First-principles data

r²SCAN+D3(BJ) run on Hf3Te2SH3Br3 (Cm) finished: unit-cell volume (24 atoms) = 481.9 Å³
PET-MAD-S 1.6 (machine-learned potential) run on BaPtGa (P-6m2) finished: unit cell volume = 79.94 Å³, number of formula units Z = 1
SevenNet-l3i5 (machine-learned potential) run on Si2CGe (R3m) (remark: doubtful: it relaxed to a cell whose proportions differ from the given one's by over 8%) finished: cell volume (hexagonal axes, 12 atoms) = 181.8 Å³, volume per atom = 15.15 Å³
r2SCAN meta-GGA run on hcp Ni (P63/mmc) finished: conventional cell volume = 21.10 Å³, number of atoms in the cell = 2
rev-vdW-DF2 run on hexagonal GeSb2Te4 finished: cell volume V (hexagonal axes) = 629.7 Å³, number of formula units Z = 3
DFT-LDA run on ZnLiRbS2 (C2/c) finished: volume of the unit cell = 416.1 Å³, number of atoms in the cell = 20, volume per atom = 20.80 Å³
HSE06 hybrid DFT run on PdRhBa2 (R3m) finished: volume of the unit cell (hexagonal axes) = 457.8 Å³, number of atoms in the cell = 12
rigid-ion Morse (force field) run on Sr2ZrTiO6 (Amm2) (remark: doubtful) finished: cell volume = 266.3 Å³, number of formula units Z = 2
r2SCAN meta-GGA run on PtPdGe (I-4m2) finished: unit cell volume (Z = 2) = 98.97 Å³
PET-OMAD-S (machine-learned potential) run on Y2SbTe (P4/mmm) finished: unit cell volume (4 atoms) = 112.6 Å³
r²SCAN+rVV10 run on C7H3CdNO4 (P2_1/c) finished: unit-cell volume = 664.3 Å³, number of atoms in the cell = 64
PET-OMAD-S (machine-learned potential) run on W2Nb3 (R-3m) finished: conventional cell volume (hexagonal axes, 15 atoms) = 251.4 Å³
r2SCAN meta-GGA run on Zr2GeTe (P63/mmc) finished: unit cell volume (8 atoms) = 181.5 Å³
r2SCAN meta-GGA run on PdRu2La3 (P4/mmm) finished: volume of the unit cell = 138.2 Å³, number of formula units Z = 1
MACE-MPA-0+D3(BJ) (machine-learned potential) run on Sr2ZrSnO6 (Amm2) finished: unit-cell volume = 281.5 Å³, number of formula units Z = 2, volume per atom = 14.07 Å³
GGA-PBE run on La2Ca5C (P6_3/mmc) finished: unit-cell volume (Z = 2) = 582.7 Å³
r2SCAN meta-GGA run on Mn4C (Pm-3m) finished: unit cell volume (Z = 1) = 63.90 Å³, volume per atom = 12.78 Å³
PBE+D3(BJ) run on Ca2SrSnF8 (P4mm) finished: unit cell volume (Z = 1) = 185.4 Å³
MACE-MPA-0 (machine-learned potential) run on Ni3Pd3GeSi2 (P-6) finished: unit cell volume (9 atoms) = 117.3 Å³
DFT-LDA run on SnPtY (F-43m) finished: volume of the conventional unit cell (12 atoms) = 276.1 Å³
PET-OMat-S (machine-learned potential) run on CrTaO4 (Cmmm) finished: volume of the unit cell = 135.4 Å³, number of formula units Z = 2
PET-MAD-S 1.6 (machine-learned potential) run on VTaC2 (C2/m) finished: unit-cell volume = 241.8 Å³, number of formula units Z = 6, volume per atom = 10.08 Å³
r²SCAN+rVV10 run on Ga2TlI3 (I4/mmm) finished: cell volume V = 447.1 Å³, number of atoms in the cell = 12, volume per atom = 37.26 Å³
GGA-PBE run on YFeSi (P4/nmm) finished: cell volume V = 106.2 Å³, number of formula units Z = 2